the Im-3m Mo(110)/I4/mmm NbGa3(001) interface was studied in r2SCAN+rVV10, where its W_sep equals 4.57 J/m^2, its smallest cross-interface atomic separation equals 2.60 Å and its ΔΦ (film relative to the substrate) equals 0.239 eV. Heusler InAu2Pr was studied in r²SCAN, where its bulk modulus B0 equals 90 GPa.